Simulation summary

compound, symmetry, theory, total magnetic moment per atom [μB per atom]
Sc2Mn2CSi2, I4/mmm, HSE06 hybrid DFT, 1.15